At the mBEEF level, InRuGa intermetallic in Cmcm (remark: doubtful: the average over energy may be far from the value at the Fermi level itself, and can even change the other way) shows an average DOS within approximately ±0.2 eV of the Fermi level of 0.278 states/eV per atom.

According to optB88-vdW, Mg4Sn3 intermetallic in Immm (0.5 GPa) has an average DOS within approximately ±0.2 eV of the Fermi level of 0.397 states/eV per atom.

At the mBEEF level, MoTi2Ge2Si4 in C222 shows an average DOS within approximately ±0.2 eV of the Fermi level of 0.292 states/eV per atom.

At the AM05+SOC level, D03 Mn3Si ([001] axis strained uniaxially by -3.6%) shows an average DOS within approximately ±0.2 eV of the Fermi level of 1.105 states/eV per atom, a highest spin moment of any atom of 2.100 μ_B and a maximum absolute site-resolved orbital moment m_orb of 0.012 μ_B. When unstrained Mn3Si (D0_3, Fm-3m) is measured, the ordered moment is 1.72 μB (for Mn, 4.2 K, C site).

According to PBEsol, the (100) surface of La3IrPt in C2/m (14.2 Å film) has an average DOS within approximately ±0.2 eV of the Fermi level of 0.717 states/eV per atom.

According to LDA, RuCeAsO in P4/nmm has an average DOS within approximately ±0.2 eV of the Fermi level of 1.737 states/eV per atom, a spin polarization ratio near the Fermi energy of 64.84 % and a highest spin moment of any atom of 0.494 μ_B.

At the PBEsol level, Ta3Cu in Pm-3n (on the lattice of Ta3Au) shows an average DOS within approximately ±0.2 eV of the Fermi level of 1.438 states/eV per atom.

According to PBEsol+SOC, Heusler InCo2Fe has an average DOS within approximately ±0.2 eV of the Fermi level of 0.403 states/eV per atom, a highest spin moment of any atom of 2.814 μ_B and a maximum absolute site-resolved orbital moment m_orb of 0.062 μ_B.